First-principles data

trigonal ordered Sn$_{0.25}$Si$_{0.75}$ (space group P3m1, no. 156)
functional: TPSS
unit cell volume: 94.58 Å³
number of atoms in the cell: 4

tetragonal Pt$_{12}$AgSn$_{3}$ (space group P4/mmm, no. 123)
functional: DFT-r2SCAN
conventional cell volume: 258.2 Å³
number of formula units Z: 1
volume per atom: 16.14 Å³

rhombohedral ScZr (space group R$\bar{3}$m, no. 166)
functional: r²SCAN+D4
unit cell volume (hexagonal axes): 286.6 Å³
number of atoms in the cell: 12

orthorhombic WMoGe$_{2}$Si$_{2}$ (space group Cmmm, no. 65)
functional: DFT-PBE
unit cell volume (12 atoms): 174.3 Å³

trigonal SnGe (space group P3m1, no. 156)
functional: MACE-MPA-0 (machine-learned potential)
volume of the unit cell: 231.1 Å³
number of formula units Z: 4

orthorhombic Eu$_{2}$Ag$_{3}$Si$_{5}$ (space group Ibam, no. 72)
functional: PBE+U
volume of the unit cell: 802.4 Å³
number of atoms in the cell: 40

monoclinic Rb$_{3}$NaU$_{2}$Te$_{6}$ (space group C2/m, no. 12)
functional: r²SCAN+rVV10
unit cell volume: 910.3 Å³
number of formula units Z: 2
volume per atom: 37.93 Å³

monoclinic Tb$_{2}$OBr$_{3}$ (space group C2/m, no. 12)
functional: r²SCAN+rVV10
volume of the unit cell: 604.3 Å³
number of formula units Z: 4

rhombohedral FeIr$_{4}$Si$_{2}$ (space group R$\bar{3}$m, no. 166)
functional: TPSS
volume of the conventional unit cell (hexagonal axes): 293.2 Å³
number of atoms in the cell: 21

monoclinic Ni$_{2}$WO$_{5}$ (space group Cc, no. 9)
functional: r²SCAN+U
unit cell volume (32 atoms): 346.9 Å³
volume per atom: 10.84 Å³

orthorhombic V$_{3}$PdAu (space group Fmm2, no. 42)
functional: vdW-DF2
volume of the conventional unit cell: 316.3 Å³
number of atoms in the cell: 20

orthorhombic Mg$_{2}$CdY$_{3}$Au$_{2}$Ag (space group Amm2, no. 38)
functional: DFT-r2SCAN
conventional cell volume (18 atoms): 409.1 Å³
volume per atom: 22.73 Å³

orthorhombic Al$_{3}$BAs$_{4}$ (space group Amm2, no. 38)
functional: DFT-PBEsol
unit cell volume: 326.8 Å³
number of atoms in the cell: 16

monoclinic Li$_{4}$Ni$_{3}$Ti$_{3}$Sb$_{2}$O$_{16}$ (space group C2/m, no. 12)
functional: r²SCAN+U
cell volume (Z = 2): 609.3 Å³
volume per atom: 10.88 Å³

tetragonal Ca$_{2}$Pt$_{3}$AgZn$_{4}$ (space group P$\bar{4}$m2, no. 115)
functional: DFT-r2SCAN
cell volume: 186.6 Å³
number of formula units Z: 1

hexagonal KScO$_{2}$ (space group P6$_{3}$/mmc, no. 194)
functional: r²SCAN+D3(BJ)
unit cell volume (Z = 2): 107.5 Å³